First-principles data

Dy6FeSb2 [P-62m] | r2SCAN+rVV10 | percent change of axes for 1 percent of volume (a): 0.28 | percent change of axes for 1 percent of volume (c): 0.43
tetragonal Sn₂Mn₂Ba [I4/mmm] | DFT (r2SCAN) | percent change of axes for 1 percent of volume (a): 0.33 | percent change of axes for 1 percent of volume (c): 0.34
Zr6AlTe2 [P-62m] | DFT (r2SCAN) | percent change of axes for 1 percent of volume (a): 0.29 | percent change of axes for 1 percent of volume (c): 0.42
trigonal IrRuBaO₆ [P312] | DFT (r2SCAN) | percent change of axes for 1 percent of volume (a): 0.14 | percent change of axes for 1 percent of volume (c): 0.73
rhombohedral BiLaO₃ [R3c] | DFT (r2SCAN) | percent change of axes for 1 percent of volume (a): 0.15 | percent change of axes for 1 percent of volume (c): 0.70
rhombohedral BiGd₆O₁₂ [R-3] | DFT (r2SCAN) | percent change of axes for 1 percent of volume (a): 0.33 | percent change of axes for 1 percent of volume (c): 0.34